When a-Al0.58B0.23Si0.19O1.595 is calculated with r2SCAN+rVV10 (remark: a learned potential made the glass), the harmonic heat capacity (100 K) is 0.259 J/(g K), the harmonic heat capacity (150 K) is 0.426 J/(g K), the harmonic heat capacity (200 K) is 0.572 J/(g K), the harmonic heat capacity (250 K) is 0.695 J/(g K), the harmonic heat capacity (300 K) is 0.796 J/(g K) and the harmonic heat capacity (400 K) is 0.945 J/(g K).